Compound	Space group	Case	Method	Volume [Å^3/atom]
Bi2O2Te	I4/mmm	-0.8% biaxial strain in the (110) plane	HSE06	19.8
LaZn<sub>4</sub>Ga<sub>2</sub>	Cmmm, orthorhombic	external pressure of 5 GPa	HSE06	17.4
Ti2NiAu	P4mm	-	MACE-MPA-0 (machine-learned potential)	15.3
GeSiC<sub>2</sub>	P-6m2, hexagonal	-	rev-vdW-DF2	15.1